| Crystal | Symmetry | System | Method | Remark | Result |
|---|---|---|---|---|---|
| trigonal K3FeAs2O6 | P-3m1, #164 | - | r2SCAN+U | - | m* of holes parallel to the (001) plane 1.3 m_e; mh* (∥ c) 2.0 m_e |
| rhombohedral CaLa2Cu2Al7 | R-3m, #166 | - | DFT-r2SCAN | - | formation enthalpy -0.44 eV per atom |
| Zn2SSe | I-42d | - | DFT-PBEsol | - | lowest zone-centre optic mode frequency (negative when imaginary) 75.86 cm^-1; mean phonon thermal conductivity κph at a temperature of 300 K 17.55 W m⁻¹ K⁻¹; κL (⊥ c, 300 K) 17.07 W m⁻¹ K⁻¹; c-axis lattice thermal conductivity at 300 K 18.50 W m⁻¹ K⁻¹; average lattice thermal conductivity of the isotopically pure crystal at 300 K 18.44 W m⁻¹ K⁻¹ |
| tetragonal Ca2FeIr3Ge4 | P-4m2, #115 | - | DFT-r2SCAN | - | calcium electric field gradient (Vzz) 1.07 ×10²¹ V/m²; electric field gradient asymmetry η at the calcium nucleus 0.10; modulus of the calcium nuclear quadrupole coupling e²Qq/h 1.06 MHz; highest nuclear quadrupole resonance frequency of calcium 0.227 MHz; iron electric field gradient (Vzz) 3.33 ×10²¹ V/m² |
| orthorhombic Mn2B2Si | Cmmm, #65 | - | PET-OMat-S (machine-learned potential) | - | lowest zone-centre optic mode frequency (negative when imaginary) 203.1 cm^-1 |
| Sr6PtAu2 | P21/c | - | DFT-r2SCAN | - | n(Pt 5d) per atom summed over filled states 9.6; normalized first moment of the occupied Pt 5d projected density of states about EF -3.11 eV; n(Au 5d) per atom summed over filled states 9.9; normalized first moment of the occupied Au 5d projected density of states about EF -4.62 eV |
| Na2BaNpBr8 | P2/m | - | r2SCAN+rVV10 | - | splitting between the top valence band and the next same-spin band 0.11 eV |
| tetragonal pentatungsten trisilicide | I4/mcm, #140 | - | DFT-r2SCAN | - | DOS at EF with SOC 0.49 per eV per atom; cohesive energy per atom with spin-orbit coupling (SOC) 6.63 eV per atom |
| monoclinic C15H15BrO3 | P21, #4 | - | r2SCAN+rVV10 | - | formation enthalpy -0.17 eV per atom |
| rhombohedral Ca4RuO6 | R-3c, #167 | - | DFT-r2SCAN | - | formation enthalpy -2.68 eV per atom |
| rhombohedral CsNpTe2 | R-3m, #166 | - | r2SCAN+rVV10 | - | E_above_hull 0.0 meV/atom; cohesive energy per atom 4.12 eV per atom; ρ 6.32 g/cm3; heat of formation with spin-orbit effects included -1.388 eV per atom |
| monoclinic Ag2CdSiTe2Se2 | C2, #5 | - | r2SCAN+rVV10 | - | ρ 5.73 g/cm3; energy relative to the most stable decomposition products 60 meV/atom; cohesive energy per atom 3.15 eV per atom |
| orthorhombic TiSn7O16 | Immm, #71 | - | DFT-r2SCAN | - | computed Eg (with SOC) 2.33 eV |
| tetragonal BaCaMnO4 | I4mm, #107 | uniaxially strained by +0.5% along [001] | DFT-PBEsol | - | net magnetization 0.00 μ_B/atom |
| rhombohedral BaPt2Zn | R-3m, #166 | - | DFT-r2SCAN | - | λ at the reflectance dip 440 nm; reflectance at the dip 40 % |
| trigonal gadolinium oxyselenide | P-3m1, #164 | 600 K | DFT-r2SCAN | - | 50% thermal conductivity accumulation frequency at 100 nm grain size 86 cm^-1; 90% thermal conductivity accumulation frequency at 100 nm grain size 143 cm^-1 |
| rhombohedral ordered Rb0.375K0.625H | R-3m, #166 | - | DFT-r2SCAN | - | mean Rb on-site force constant 28 N/m; mean K on-site force constant 25 N/m; mean H on-site force constant 21 N/m |
| LaCuGa2 | R-3m | - | PET-OMAD-S (machine-learned potential) | - | Hill shear modulus 35.40 GPa; VRH Young's modulus 91.48 GPa; second-order elastic constant C11 133.8 GPa; second-order elastic constant C12 51.03 GPa; second-order elastic constant C13 48.10 GPa; second-order elastic constant C33 103.8 GPa |
| triclinic Rb2PuBr4F2 | P-1, #2 | - | r2SCAN+U | - | magnitude of the Pu spin magnetic moment with spin-orbit coupling 3.33 Bohr magnetons; net spin moment μS from a spin-orbit calculation 3.87 μB per formula unit |
| C16H30Cl4N4O2U | P-1 | - | r2SCAN+rVV10 | - | n(U 5f) per atom summed over filled states 2.7; occupied U 5f band center relative to the valence band maximum -1.61 eV; n(C 2p) per atom summed over filled states 3.0; occupied C 2p band center relative to the valence band maximum -4.25 eV; n(O 2p) per atom summed over filled states 4.4; occupied O 2p band center relative to the valence band maximum -2.53 eV |
| monoclinic Ra5HO4 | C2/m, #12 | - | DFT-r2SCAN | - | lightness (L*) 28; a* (CIELAB colour) -5; CIELAB yellow-blue coordinate b* -13; C*ab 14 |
| LaNb6Sn6 | P6/mmm | - | DFT-r2SCAN | - | intensity reflection coefficient at 450 nm 47 %; intensity reflection coefficient at 550 nm 47 %; intensity reflection coefficient at 633 nm 51 %; intensity reflection coefficient at 650 nm 51 % |
| orthorhombic Ti2Ta2CoAl7 | Imm2, #44 | -1.5% biaxial strain parallel to (001) | DFT-PBEsol | - | lattice constant a 3.848 Å; unit-cell edge length b 3.854 Å; cell parameter along the c axis 24.02 Å; ρ 6.576 g/cm3; average nearest-neighbor distance 2.674 Å; smallest first-neighbour distance of cobalt 2.577 Å |
| orthorhombic SrYCuTeS2 | Cmcm, #63 | electron carriers | r2SCAN+SOC | The undoped crystal's own electrons and holes change the coefficient by 10 μV/K or more up to 10¹⁸ per cm³ at 900 K, and the second set's often at heavier doping and lower temperature too. Those values hang on the gap, and on giving electrons and holes the same relaxation time. r2SCAN usually makes a gap too narrow. HSE06 gives these bands a gap of 1.42 eV | S at carrier concentration 1e+18 cm⁻³ and T = 300 K -487 μV K⁻¹; S at carrier concentration 1e+19 cm⁻³ and T = 300 K -291 μV K⁻¹; S at carrier concentration 1e+20 cm⁻³ and T = 300 K -115 μV K⁻¹; S at carrier concentration 1e+21 cm⁻³ and T = 300 K -26 μV K⁻¹ |
| orthorhombic Y2MgCu2 | Cmmm, #65 | - | DFT-r2SCAN | - | copper electric field gradient (Vzz) 5.32 ×10²¹ V/m²; electric field gradient asymmetry η at the copper nucleus 0.12; modulus of the copper nuclear quadrupole coupling e²Qq/h 28.3 MHz; highest nuclear quadrupole resonance frequency of copper 14.2 MHz |
| rhombohedral Sc3Pd4 | R-3, #148 | - | DFT-r2SCAN | - | scandium electric field gradient (Vzz) -1.44 ×10²¹ V/m²; electric field gradient asymmetry η at the scandium nucleus 0.41; modulus of the scandium nuclear quadrupole coupling e²Qq/h 7.66 MHz; highest nuclear quadrupole resonance frequency of scandium 1.61 MHz |
| tetragonal BSi2As | I-42d, #122 | +0.75% biaxial strain parallel to (001) | SOGGA | - | E_strain 1.122 meV/atom; half-trace of the in-plane stress tensor (compression negative) 1.514 GPa |
| tetragonal CaInGa2 | P4/mmm, #123 | - | DFT-r2SCAN | - | modulus of the indium nuclear quadrupole coupling e²Qq/h 99.7 MHz; highest nuclear quadrupole resonance frequency of indium 16.6 MHz; gallium electric field gradient (Vzz) 4.30 ×10²¹ V/m²; electric field gradient asymmetry η at the gallium nucleus 0.37; modulus of the gallium nuclear quadrupole coupling e²Qq/h 17.8 MHz; highest nuclear quadrupole resonance frequency of gallium 9.09 MHz |
| trigonal Tl2Pt3SnS6 | P-3m1, #164 | - | DFT-r2SCAN | - | ρ 7.67 g/cm3; energy relative to the most stable decomposition products -47 meV/atom; cohesive energy per atom 4.11 eV per atom |
| rhombohedral Y4RhIr2 | R-3m, #166 | (10-11) facet, Y termination above Ir, Y and Rh | DFT-r2SCAN | - | mean tensile surface stress (τ11 + τ22)/2 0.7 N/m |
| monoclinic Y4As2PSe | P2/m, #10 | - | DFT-r2SCAN | - | second-order elastic constant C44 72.4 GPa; second-order elastic constant C55 72.8 GPa; second-order elastic constant C66 59.2 GPa; second-order elastic constant C15 -20.5 GPa; second-order elastic constant C25 19.4 GPa; second-order elastic constant C35 -0.5 GPa |
| tetragonal Sr4Fe3IrO12 | P4/m, #83 | - | DFT-HSE06 | - | maximum absolute site-projected moment within Fe spheres 4.00 Bohr magnetons; maximum absolute site-projected moment within Ir spheres 1.20 Bohr magnetons; maximum absolute site-projected moment within O spheres 0.25 Bohr magnetons |